Simulation summary

Y4NiS3 (R-3m, rhombohedral) (spin-orbit: if heavy) was studied in DFT-r2SCAN, where its logarithmic mean energy of the phonons that couple in r2SCAN, with any correction for spin-orbit coupling equals 10.8 meV, its London penetration depth without defects in r2SCAN, with any correction for spin-orbit coupling equals 84 nm, its coherence length without defects in r2SCAN, with any correction for spin-orbit coupling equals 72 nm, its spread of the superconducting gap over the Fermi surface in r2SCAN, with any correction for spin-orbit coupling equals 43 % and its product of λ and the phonons' mean square energy in r2SCAN, with any correction for spin-orbit coupling equals 150 meV².